PBEsol+DMFT run on Ti₂TaOs intermetallic (No. 123) finished: linear specific heat coefficient γ = 8.776 mJ/(mol K²)
PBEsol+DMFT run on ZrTi₅O₂ (zirconium titanium oxide) (No. 44) (remark: doubtful: the cells may differ in a second way, such as a distortion that only some of them made, so their differences needn't come from the stated change) finished: linear specific heat coefficient γ = 9.040 mJ/(mol K²)
PBEsol+DMFT run on Ni₃Cu intermetallic (No. 12) finished: linear specific heat coefficient γ = 56.28 mJ/(mol K²)
PBEsol+DMFT run on Pt2NiAl3 (P-4m2) finished: linear specific heat coefficient γ = 8.892 mJ/(mol K²)
PBEsol+DMFT run on V₃MoAl₂C₂ (vanadium molybdenum aluminum carbide) (No. 156) finished: linear specific heat coefficient γ = 12.688 mJ/(mol K²)
PBEsol+DMFT run on NiB (nickel boride) (No. 63) finished: linear specific heat coefficient γ = 1.438 mJ/(mol K²)
PBEsol+DMFT run on SbRh₃ (No. 221), -1.2% (001) biaxial strain finished: linear specific heat coefficient γ = 4.740 mJ/(mol K²)
PBEsol+DMFT run on LaCoRhPt₃ intermetallic (No. 74) (remark: not the ground state) finished: linear specific heat coefficient γ = 40.416 mJ/(mol K²)
PBEsol+DMFT run on VIr₂Ga intermetallic (No. 225) finished: linear specific heat coefficient γ = 45.20 mJ/(mol K²)
PBEsol+DMFT run on Nb₂GaC MAX phase, +1.2% (11-20) biaxial strain finished: linear specific heat coefficient γ = 4.536 mJ/(mol K²)
PBEsol+DMFT run on Zr₂FeAs₂ (zirconium iron arsenide) (No. 194) finished: linear specific heat coefficient γ = 8.390 mJ/(mol K²)
PBEsol+DMFT run on Hf4Fe3Rh (Pmmm) finished: linear specific heat coefficient γ = 20.656 mJ/(mol K²)